Simulation summary

PtP2O6 [Pmna, no. 53]; r2SCAN shifted to the HSE06 gap; refractive index at long wavelengths 1.72; electronic permittivity 2.95; refractive index at 589 nm 1.74; birefringence at long wavelengths 0.066; birefringence at 589 nm 0.071; Abbe number 54
P63/mmc MnTe(10-10) on I-42d AgAlSe2(110); r2SCAN+rVV10; work of separation 0.36 J/m²; shortest distance across 2.50 Å; interface dipole -0.34 eV
Ru2Tm3Ge3 [Cmcm, no. 63], ruthenium-99 Mössbauer spectra; r²SCAN; isomer shift against Ru metal (Ru) -0.37 mm/s; quadrupole coupling (Ru) -0.47 mm/s; field gradient Vzz (Ru) -6.08 ×10²¹ V/m²; field gradient's asymmetry (Ru) 0.55
ScNa4SbO6 [C2, no. 5]; r²SCAN; electrons per atom (filled shells, O 2p) 5.2; band centre from the valence band top (filled shells, O 2p) -1.36 eV
ZnPt9Mn2 [P4/mmm, no. 123]; r²SCAN; electrons per atom (filled shells, Mn 3d) 5.5; band centre from the Fermi level (filled shells, Mn 3d) -2.88 eV; electrons per atom (filled shells, Pt 5d) 9.0; band centre from the Fermi level (filled shells, Pt 5d) -3.44 eV; electrons per atom (filled shells, Zn 3d) 10; band centre from the Fermi level (filled shells, Zn 3d) -7.16 eV
RbTl2MoF6 [P21/c]; r2SCAN+U; energy above hull 0.0 meV/atom; density 5.96 g/cm³; formation energy with spin-orbit coupling -2.494 eV/atom
PdBaSe2 [Cmcm, no. 63]; r2SCAN+rVV10; mean Bader charge (Ba) 1.47 e; mean Bader charge (Pd) 0.14 e; mean Bader charge (Se) -0.80 e
Ta3B2As [P63/mmc]; r²SCAN; plasma frequency 2.72 eV; rms Fermi velocity 4.56 ×10⁵ m/s; resistivity times mean free path 32.4 ×10⁻¹⁶ Ω m²; lowest plasma frequency 2.19 eV; highest plasma frequency 3.55 eV; resistivity times mean free path along best axis 19.6 ×10⁻¹⁶ Ω m²
NbTl2FrSeS3 [Cm, no. 8]; GGA-PBEsol; energy of formation -0.79 eV per atom
C7H8KNO3 [P21/c]; r2SCAN+rVV10; energy above hull 109 meV/atom; cohesive energy 4.88 eV/atom; density 1.63 g/cm³
InMgSbTe [Pca21, no. 29]; r2SCAN+rVV10; net moment 0.00 μB per atom
WFeMg2O6 [P21/c, no. 14]; r2SCAN+U; elastic constant (C44) 75.0 GPa; elastic constant (C55) 83.4 GPa; elastic constant (C66) 64.8 GPa; elastic constant (C15) 7.7 GPa; elastic constant (C25) 7.1 GPa; elastic constant (C35) -4.6 GPa
KNbO3 [P4mm], -4.5% uniaxial strain along [001], other dimensions held; r²SCAN; theoretical band gap 1.99 eV
beta-vanadia, Zr substituting for vanadium (Zr_V); the study of a defect (r2SCAN+rVV10, along one configuration coordinate); width of the defect's emission band at half its height, at 300 K 0.64 eV; defect's Huang-Rhys factor 13.8
TiTaN [P4/mmm]; r²SCAN; volume 12.6 Å³ per atom
Sr2TeSe2 [I4/mmm, no. 139], at 3 GPa; LAK; theoretical band gap 1.26 eV
α-Mg2V2O7 [P21/c], at 600 K; r²SCAN; median free path (heat carriers) 21 nm; median speed (heat carriers) 3.8 km/s; median lifetime (heat carriers) 4.4 ps
C8H6Br2O4 [P21/c, no. 14]; r2SCAN+rVV10; elastic constant (C11) 34.2 GPa; elastic constant (C12) 8.7 GPa; elastic constant (C13) 8.7 GPa; elastic constant (C22) 17.7 GPa; elastic constant (C23) 14.5 GPa; elastic constant (C33) 19.5 GPa
In2Sc [I41/amd, no. 141]; r²SCAN; volume 22.6 Å³ per atom
TaKOI4 [C2, no. 5]; r2SCAN+rVV10; layer thickness between outermost nuclei 3.97 Å; layer strain when freed 0.0 %; layer spacing in the crystal 6.99 Å; shortest contact between layers 4.09 Å
NbVCo3 [P-1]; r²SCAN; energy of formation -0.03 eV per atom
orthorhombic YFeO3 (100) covered by bcc Li (110); r2SCAN+rVV10; shortest distance across 1.77 Å; interface dipole -0.795 eV
ScCuOS [R-3m, no. 166]; r²SCAN; rms displacement along one axis at 0 K (Cu) 0.051 Å; rms displacement along one axis at 0 K (Sc) 0.043 Å; rms displacement along one axis at 0 K (O) 0.055 Å; rms displacement along one axis at 0 K (S) 0.049 Å
Sn2Rb2O3 [R-3m, no. 166], holes in the valence band; r2SCAN+SOC; Seebeck coefficient at 300 K (doping 1e+18 per cm³) 321 μV/K; Seebeck coefficient at 300 K (doping 1e+19 per cm³) 143 μV/K; Seebeck coefficient at 300 K (doping 1e+20 per cm³) 42 μV/K